## C32H28N2O6S2 [No. 2]
r2SCAN + SOC results
energy separation of the spin-split valence bands: 0.00 meV
spin-splitting coefficient αVB: 0.00 eV Å
spin splitting ΔCB: 0.00 meV
k-linear conduction-band spin-splitting coefficient: 0.00 eV Å

## C9H7ClF3NO4S [No. 2]
r2SCAN + SOC results
energy separation of the spin-split valence bands: 0.00 meV
spin-splitting coefficient αVB: 0.00 eV Å
spin splitting ΔCB: 0.00 meV
k-linear conduction-band spin-splitting coefficient: 0.00 eV Å

## NaCa2TcH6 [No. 225]
r2SCAN + SOC results
energy separation of the spin-split valence bands: 0.00 meV
spin-splitting coefficient αVB: 0.00 eV Å
spin splitting ΔCB: 0.00 meV
k-linear conduction-band spin-splitting coefficient: 0.00 eV Å

## C9H10N4O2S [No. 2]
r2SCAN + SOC results
energy separation of the spin-split valence bands: 0.00 meV
spin-splitting coefficient αVB: 0.00 eV Å
spin splitting ΔCB: 0.00 meV
k-linear conduction-band spin-splitting coefficient: 0.00 eV Å

## Rb2PdF4 [No. 123]
r2SCAN + SOC results
energy separation of the spin-split valence bands: 0.00 meV
spin-splitting coefficient αVB: 0.00 eV Å
spin splitting ΔCB: 0.00 meV
k-linear conduction-band spin-splitting coefficient: 0.00 eV Å

## BaPdThSe3 [Cmcm]
r2SCAN + SOC results
energy separation of the spin-split valence bands: 0.00 meV
spin-splitting coefficient αVB: 0.00 eV Å
spin splitting ΔCB: 0.00 meV
k-linear conduction-band spin-splitting coefficient: 0.00 eV Å

## α-strontium germanate
r2SCAN + SOC results
energy separation of the spin-split valence bands: 0.00 meV
spin-splitting coefficient αVB: 0.00 eV Å
spin splitting ΔCB: 0.00 meV
k-linear conduction-band spin-splitting coefficient: 0.00 eV Å

## C30H38N4O6S2 [P-1]
r2SCAN + SOC results
energy separation of the spin-split valence bands: 0.00 meV
spin-splitting coefficient αVB: 0.00 eV Å
spin splitting ΔCB: 0.00 meV
k-linear conduction-band spin-splitting coefficient: 0.00 eV Å

## C12H16O5 [No. 2]
r2SCAN + SOC results
energy separation of the spin-split valence bands: 0.00 meV
spin-splitting coefficient αVB: 0.00 eV Å
spin splitting ΔCB: 0.00 meV
k-linear conduction-band spin-splitting coefficient: 0.00 eV Å

## C8H8Ag2N6O7S [No. 9]
r2SCAN + SOC results
energy separation of the spin-split valence bands: 8 meV
spin splitting ΔCB: 4 meV

## Rb2NaPaTe4 [No. 10]
r2SCAN + SOC results
energy separation of the spin-split valence bands: 0.00 meV
spin-splitting coefficient αVB: 0.00 eV Å
spin splitting ΔCB: 0.00 meV
k-linear conduction-band spin-splitting coefficient: 0.00 eV Å

## CsKPo [No. 129]
r2SCAN + SOC results
energy separation of the spin-split valence bands: 0.00 meV
spin-splitting coefficient αVB: 0.00 eV Å
spin splitting ΔCB: 0.00 meV
k-linear conduction-band spin-splitting coefficient: 0.00 eV Å